Calculations on TiZnGaAl [Pmmm] with DFT (r2SCAN) yield a quadrupole coupling size (Zn) of 12.8 MHz, a highest NQR line (Zn) of 3.67 MHz, a field gradient Vzz (Ga) of 7.06 ×10²¹ V/m², a field gradient's asymmetry (Ga) of 0.06, a quadrupole coupling size (Ga) of 29.2 MHz and a highest NQR line (Ga) of 14.6 MHz.
With DFT (r2SCAN), we obtain for LaMgGe2 [I4_1/amd] a quadrupole coupling size (Mg) of 1.14 MHz and a highest NQR line (Mg) of 0.314 MHz.